DFT results

At the r2SCAN level, Sr4PtO6 (space group R-3c) shows a clamped-ion permittivity ε∞ computed with the r2SCAN functional of 4.25. According to r2SCAN+rVV10, NaAgIn2S4 (space group I-4) has an average electron effective mass of 0.20 m_0.